First-principles data

| compound | space group | method | vibrational entropy at 50 K [J/(mol K)] | vibrational entropy at 100 K [J/(mol K)] | vibrational entropy at 200 K [J/(mol K)] | vibrational entropy at 298 K [J/(mol K)] | vibrational entropy at 600 K [J/(mol K)] | vibrational entropy at 1000 K [J/(mol K)] |
|---|---|---|---|---|---|---|---|---|
| ZnBeTe₂ | P4̄m2 | r2SCAN+rVV10 | 18.8 | 50.4 | 99.2 | 133.6 | 199.6 | 249.6 |
| barium metatantalate (BaTa₂O₆) | Pbam | r²SCAN | 19.8 | 59.4 | 136.8 | 199.8 | 335.7 | 444.6 |
| copper(I) tetrafluoroborate (CuBF₄) | P2₁/c | r²SCAN | 21.6 | 54.6 | 105.6 | 144.6 | 229.2 | 300.0 |
| Ba₃Mg₂As₄ | C2/m | r2SCAN+rVV10 | 51.3 | 140.4 | 269.1 | 352.8 | 505.8 | 620.1 |
| simmonsite (Na₂LiAlF₆) | - | r²SCAN | 11 | 51 | 141 | 216 | 372 | 495 |